Computed values

We ran r2SCAN on FrInPb [P4/nmm] and found that its ωp is 3.04 eV, its √⟨v_F²⟩ is 6.88 ×10⁵ m/s, its figure of merit ρ0λ is 40.7 ×10⁻¹⁶ Ω m², its lowest plasma frequency ωp is 0.85 eV, its maximum plasma energy ħω_p is 3.67 eV and its ρ0λ along the best axis is 28.3 ×10⁻¹⁶ Ω m².
When InRhBa3 [C2/m, no. 12] is calculated with r2SCAN, the ωp is 1.35 eV, the √⟨v_F²⟩ is 2.42 ×10⁵ m/s, the figure of merit ρ0λ is 70.1 ×10⁻¹⁶ Ω m², the lowest plasma frequency ωp is 1.19 eV, the maximum plasma energy ħω_p is 1.43 eV and the ρ0λ along the best axis is 63.2 ×10⁻¹⁶ Ω m².
We ran r2SCAN on VNiRuAl [F-43m] and found that its ωp is 2.09 eV, its √⟨v_F²⟩ is 3.26 ×10⁵ m/s, its figure of merit ρ0λ is 44.2 ×10⁻¹⁶ Ω m² and its current spin polarization is 100 %.
When SnAlPd2La [P4/nmm, no. 129] is calculated with r2SCAN, the ωp is 4.26 eV, the √⟨v_F²⟩ is 4.92 ×10⁵ m/s, the figure of merit ρ0λ is 15.6 ×10⁻¹⁶ Ω m², the lowest plasma frequency ωp is 2.47 eV, the maximum plasma energy ħω_p is 4.91 eV and the ρ0λ along the best axis is 11.7 ×10⁻¹⁶ Ω m².
We ran r2SCAN on Pt2RhYSi2 [P-3m1, no. 164] and found that its ωp is 5.18 eV, its √⟨v_F²⟩ is 7.39 ×10⁵ m/s, its figure of merit ρ0λ is 14.6 ×10⁻¹⁶ Ω m², its lowest plasma frequency ωp is 2.16 eV, its maximum plasma energy ħω_p is 6.15 eV and its ρ0λ along the best axis is 10.6 ×10⁻¹⁶ Ω m².
When Pd6Ge2Sb [P-62m, no. 189] is calculated with r2SCAN, the ωp is 4.16 eV, the √⟨v_F²⟩ is 7.84 ×10⁵ m/s, the figure of merit ρ0λ is 23.7 ×10⁻¹⁶ Ω m², the lowest plasma frequency ωp is 4.08 eV, the maximum plasma energy ħω_p is 4.31 eV and the ρ0λ along the best axis is 23.2 ×10⁻¹⁶ Ω m².
When PaPuS3 [Pnma] is calculated with r2SCAN, the ωp is 0.98 eV, the √⟨v_F²⟩ is 1.59 ×10⁵ m/s, the figure of merit ρ0λ is 99.4 ×10⁻¹⁶ Ω m², the lowest plasma frequency ωp is 0.84 eV, the maximum plasma energy ħω_p is 1.08 eV and the ρ0λ along the best axis is 85.3 ×10⁻¹⁶ Ω m².
We ran r²SCAN+rVV10 on AgGeTeSe [P4mm, no. 99] and found that its ωp is 4.98 eV, its √⟨v_F²⟩ is 8.01 ×10⁵ m/s, its figure of merit ρ0λ is 17.7 ×10⁻¹⁶ Ω m², its lowest plasma frequency ωp is 0.75 eV, its maximum plasma energy ħω_p is 6.07 eV and its ρ0λ along the best axis is 11.9 ×10⁻¹⁶ Ω m².
When Ga2Ir4FeMg [P4/mmm, no. 123] is calculated with r2SCAN, the ωp is 4.64 eV, the √⟨v_F²⟩ is 8.39 ×10⁵ m/s, the figure of merit ρ0λ is 20.2 ×10⁻¹⁶ Ω m², the lowest plasma frequency ωp is 4.02 eV, the maximum plasma energy ħω_p is 4.92 eV and the ρ0λ along the best axis is 18.2 ×10⁻¹⁶ Ω m².
When Rh5W3 [Cmmm, no. 65] is calculated with r2SCAN, the ωp is 4.53 eV, the √⟨v_F²⟩ is 3.80 ×10⁵ m/s, the figure of merit ρ0λ is 10.0 ×10⁻¹⁶ Ω m², the lowest plasma frequency ωp is 4.35 eV, the maximum plasma energy ħω_p is 4.82 eV and the ρ0λ along the best axis is 9.23 ×10⁻¹⁶ Ω m².
When Cu2Pt3Cr [Cmmm, no. 65] is calculated with r2SCAN, the ωp is 2.92 eV, the √⟨v_F²⟩ is 2.62 ×10⁵ m/s, the figure of merit ρ0λ is 18.7 ×10⁻¹⁶ Ω m², the lowest plasma frequency ωp is 2.11 eV, the maximum plasma energy ħω_p is 3.28 eV and the ρ0λ along the best axis is 15.0 ×10⁻¹⁶ Ω m².
We ran r2SCAN on ScCoCuAl [F-43m] and found that its ωp is 4.08 eV, its √⟨v_F²⟩ is 4.50 ×10⁵ m/s and its figure of merit ρ0λ is 14.3 ×10⁻¹⁶ Ω m².